First-principles data

- hexagonal lanthanum oxide, Y-vacancy pair (Y_La–V_O): HSE06 binding energy (positive if they attract) (Y_La(0) + v_O(+2) → Y_La–v_O(+2)) 0.39 eV, binding energy (positive if they attract) (Y_La(0) + v_O(+1) → Y_La–v_O(+1)) 0.13 eV, binding energy (positive if they attract) (Y_La(0) + v_O(0) → Y_La–v_O(0)) 0.12 eV, binding energy (positive if they attract) (Y_La(0) + v_O(-2) → Y_La–v_O(-2)) 0.06 eV
- tetragonal Lu5In in P4/mmm, on the lattice of Y5In: HISS calculated band gap 0.0 eV
- orthorhombic La3As2O in Pnma: r2SCAN+rVV10 nearest neighbours (La–O) 2.35 Å, nearest neighbours (La–As) 3.03 Å
- orthorhombic perovskite sodium zinc fluoride: r2SCAN field gradient Vzz (Na) -0.64 ×10²¹ V/m², field gradient's asymmetry (Na) 0.53, quadrupole coupling size (Na) 1.61 MHz, highest NQR line (Na) 0.841 MHz, field gradient Vzz (Zn) 0.44 ×10²¹ V/m², field gradient's asymmetry (Zn) 0.88
- orthorhombic SrSn2O5 in Cmcm: HSE06 calculated least direct gap 4.23 eV, density 6.13 g/cm³, energy above competing phases 101 meV/atom
- rhombohedral samarium oxyfluoride, O vacancy (V_O), in the growth that favours it most: r2SCAN with HSE06 band edges (remark: further charges may be stable) formation energy with Fermi level in mid gap -1.30 eV
- FeGa in Pnma, (101) surface: r2SCAN surface energy 1.2 J/m²
- monoclinic Sm2SCl4 in C2/c, p-type conduction: HSE06 Seebeck coefficient at 300 K (doping 1e+18 per cm³) 705 μV/K, Seebeck coefficient at 300 K (doping 1e+19 per cm³) 507 μV/K, Seebeck coefficient at 300 K (doping 1e+20 per cm³) 311 μV/K, Seebeck coefficient at 300 K (doping 1e+21 per cm³) 127 μV/K
- PbZnTe2, neutral Zn vacancy (V_Zn) in a sheet, 36-atom cell: HSE06 (remark: doubtful) net spin moment of the cell 2 μB
- Rh in Fm-3m, dilute Y solute: r2SCAN (remark: it replaces Rh) heat of solution from its element -1.02 eV, heat of solution at saturation 1.37 eV, change of volume 9.3 Å³ per solute atom, strongest binding with a neighbouring vacancy 0.35 eV
- orthorhombic chromium antimonate in Cmmm: r2SCAN+U electron mass (along a) 0.56 m_e, electron mass (along b) 0.60 m_e, electron mass (along c) 0.63 m_e
- infinite-layer SrCuO2 in P4/mmm, +1.5% uniaxial strain along [001], other dimensions held: PBEsol+DMFT largest lasting moment of a d shell in the paramagnet 0.164 μB, largest instantaneous moment of a d shell 0.750 μB, mass enhancement of the quasiparticles 1.603